Simulation summary

Task: estimate the r2SCAN+U, harmonic result for Ag2CuFeO4 in P2/m, No. 10.
Answer: largest imaginary phonon frequency (r2SCAN+U, reported as negative, 0 if none) 0 cm-1, phonon ω_max (r2SCAN+U) 643 cm-1, centroid of the r2SCAN+U phonon DOS 308 cm-1, high-to-low edge ratio of the lowest vibrational band gap in r2SCAN with a Hubbard U correction (1 if no gap exists) 1, zero-point vibrational energy (ZPVE) calculated with r2SCAN+U 57.4 meV per atom and vibrational contribution to the entropy at T = 298 K from r2SCAN with a Hubbard U correction 181.6 J/(mol K)